- cubic BaNbO3: r2SCAN work of adhesion at the interface with Cu(001) calculated with the r2SCAN functional 1.18 J/m2